Task: estimate the r2SCAN+rVV10 with HSE06 band edges result for a vanadium dopant on a Pb site in α-PbO (remark: further charges may be stable).
Answer: N$_{unpaired}$ (q = +2) 1

Q: What does r2SCAN with HSE06 band edges give for an O interstitial (O$_{i}$) in triclinic Nb$_2$MoO$_8$ [#1]?
A: The N$_{unpaired}$ (q = +4) is 0.00, the N$_{unpaired}$ (q = +3) is 1, the N$_{unpaired}$ (q = +2) is 0.00, the N$_{unpaired}$ (q = +1) is 1, the N$_{unpaired}$ (q = 0) is 0.00 and the N$_{unpaired}$ (q = -2) is 0.00.

Q: What does r2SCAN with HSE06 band edges give for Mg on Sc's site in BiScO4 [Cmmm] (remark: further charges may be stable)?
A: The N$_{unpaired}$ (q = 0) is 1 and the N$_{unpaired}$ (q = -1) is 0.00.

Task: estimate the r2SCAN with HSE06 band edges result for a vacancy on the La sublattice (VLa) in orthorhombic LaYO$_3$.
Answer: N$_{unpaired}$ (q = +2) 1, N$_{unpaired}$ (q = +1) 0.00, N$_{unpaired}$ (q = -1) 0.00, N$_{unpaired}$ (q = -2) 1 and N$_{unpaired}$ (q = -3) 0.00

Task: estimate the r2SCAN with HSE06 band edges result for interstitial As in alpha-quartz-type GaAsO4 [P3121] (remark: further charges may be stable).
Answer: N$_{unpaired}$ (q = +3) 0.00, N$_{unpaired}$ (q = +2) 1 and N$_{unpaired}$ (q = +1) 0.00

Task: estimate the r2SCAN with HSE06 band edges result for Mg on Ga's site in InGaO3 [R-3] (remark: further charges may be stable).
Answer: N$_{unpaired}$ (q = 0) 1 and N$_{unpaired}$ (q = -1) 0.00

Task: estimate the r2SCAN with HSE06 band edges result for a S dopant on an As site (SAs) in tetragonal MgAs$_4$ [#92] (at (0.02, 0.9, 0.13) on the 8b Wyckoff position).
Answer: N$_{unpaired}$ (q = +1) 0.00, N$_{unpaired}$ (q = 0) 1 and N$_{unpaired}$ (q = -1) 0.00

Q: What does r2SCAN with HSE06 band edges give for a Sn dopant on an In site (SnIn) in tetragonal ordered In$_{0.5}$Al$_{0.5}$P [#115] (remark: further charges may be stable)?
A: The N$_{unpaired}$ (q = +1) is 0.00 and the N$_{unpaired}$ (q = 0) is 1.

Q: What does r2SCAN with HSE06 band edges give for a N dopant on a S site (NS) in tetragonal CuAlGeS$_4$ [#82]?
A: The N$_{unpaired}$ (q = 0) is 1 and the N$_{unpaired}$ (q = -1) is 0.00.

Task: estimate the r2SCAN+rVV10 with HSE06 band edges result for a vacancy on the N sublattice (VN) in monoclinic C$_9$H$_5$CrNO$_4$ [#14].
Answer: N$_{unpaired}$ (q = 0) 1 and N$_{unpaired}$ (q = -1) 0.00

Q: What does r2SCAN+rVV10 with HSE06 band edges give for a F dopant on a S site (FS) in tetragonal InAsS$_4$ [#82]?
A: The N$_{unpaired}$ (q = +1) is 0.00, the N$_{unpaired}$ (q = 0) is 1 and the N$_{unpaired}$ (q = -1) is 0.00.

Task: estimate the r2SCAN with HSE06 band edges result for a C dopant on an O site (CO) in monoclinic Ge(SeO$_3$)$_2$ [#14] (4e Wyckoff site, (x, y, z) = (0.28, 0.16, 0.98)).
Answer: N$_{unpaired}$ (q = +4) 0.00, N$_{unpaired}$ (q = +3) 1, N$_{unpaired}$ (q = +2) 0.00, N$_{unpaired}$ (q = +1) 1, N$_{unpaired}$ (q = 0) 0.00 and N$_{unpaired}$ (q = -1) 1

Task: estimate the r2SCAN+rVV10 with HSE06 band edges result for Te vacancy in Ag2InAlTe4 [I-4].
Answer: N$_{unpaired}$ (q = +2) 0.00, N$_{unpaired}$ (q = 0) 0.00, N$_{unpaired}$ (q = -1) 1 and N$_{unpaired}$ (q = -2) 0.00

Q: What does r2SCAN+rVV10 with HSE06 band edges give for a Sr dopant on an Ag site (SrAg) in tetragonal BaAgTeF [#129]?
A: The N$_{unpaired}$ (q = +1) is 0.00, the N$_{unpaired}$ (q = 0) is 1 and the N$_{unpaired}$ (q = -1) is 0.00.

Task: estimate the r2SCAN+rVV10 with HSE06 band edges result for a vacancy on the Cl sublattice (VCl) in paralaurionite (Pb(OH)Cl).
Answer: N$_{unpaired}$ (q = +1) 0.00, N$_{unpaired}$ (q = 0) 1 and N$_{unpaired}$ (q = -1) 0.00

Q: What does r2SCAN with HSE06 band edges give for a C dopant on a N site (CN) in orthorhombic BaSi$_2$O$_2$N$_2$ [#60]?
A: The N$_{unpaired}$ (q = +1) is 0.00, the N$_{unpaired}$ (q = 0) is 1 and the N$_{unpaired}$ (q = -1) is 0.00.

Task: estimate the r2SCAN+rVV10 with HSE06 band edges result for a Zr dopant on an Y site (ZrY) in orthorhombic CsYCdSe$_3$ [#63].
Answer: N$_{unpaired}$ (q = +1) 0.00, N$_{unpaired}$ (q = 0) 1 and N$_{unpaired}$ (q = -1) 2

Task: estimate the r2SCAN with HSE06 band edges result for N vacancy in Si(CN2)2 [Pn-3m] (remark: The perfect crystal gains by a distortion that a defect or a carrier set off in another calculation, so it is probably unstable at 0 K, and these numbers are for the undistorted form; From another starting structure this defect rearranged the whole cell, so a lower form exists, its energies are upper limits, and its levels may be wrong).
Answer: N$_{unpaired}$ (q = +1) 0.00, N$_{unpaired}$ (q = 0) 1 and N$_{unpaired}$ (q = -1) 0.00

Task: estimate the r2SCAN with HSE06 band edges result for a K dopant on a Ba site (KBa) in monoclinic LiBa$_2$ReN$_4$ [#11] (2e Wyckoff site, (x, y, z) = (0.69, 0.25, 0.42)) (remark: further charges may be stable).
Answer: N$_{unpaired}$ (q = 0) 1 and N$_{unpaired}$ (q = -1) 0.00

Task: estimate the r2SCAN with HSE06 band edges result for a Eu dopant on an Ag site (EuAg) in orthorhombic AgGaS$_2$ (remark: further charges may be stable).
Answer: N$_{unpaired}$ (q = +1) 7

Task: estimate the r2SCAN with HSE06 band edges result for a Ga dopant on a Si site (GaSi) in monoclinic NaSi [#15] (frac. coords [0.06, 0.2, 0.69], Wyckoff symbol 8f).
Answer: N$_{unpaired}$ (q = +1) 0.00, N$_{unpaired}$ (q = 0) 1 and N$_{unpaired}$ (q = -1) 0.00

Task: estimate the r2SCAN+rVV10 with HSE06 band edges result for a N dopant on a Se site (NSe) in triclinic Rb$_4$Th$_2$(P$_2$Se$_6$)$_3$ [#2] (Wyck. 2i, x/a = 0.11, y/b = 0.27, z/c = 0.83).
Answer: N$_{unpaired}$ (q = +1) 0.00, N$_{unpaired}$ (q = 0) 1 and N$_{unpaired}$ (q = -1) 0.00

Task: estimate the r2SCAN with HSE06 band edges result for a N dopant on an O site (NO) in orthorhombic Ca$_2$SnO$_4$ [#74] (Wyckoff position 8h (0, 0.04, 0.25)).
Answer: N$_{unpaired}$ (q = 0) 1 and N$_{unpaired}$ (q = -1) 0.00

Q: What does r2SCAN with HSE06 band edges give for a Ni dopant on a Ti site (NiTi) in bronze-phase TiO$_2$ (Wyck. 4i, x/a = 0.1, y/b = 0, z/c = 0.21)?
A: The N$_{unpaired}$ (q = +3) is 1, the N$_{unpaired}$ (q = +2) is 0.00, the N$_{unpaired}$ (q = 0) is 0.00, the N$_{unpaired}$ (q = -1) is 1 and the N$_{unpaired}$ (q = -2) is 2.